First-principles data

Within r2SCAN+rVV10, Au1 Cd3 Hg8 S4 Te8 in Cm is found to have a unit cell volume of 1475 Å³ and a number of formula units Z of 2.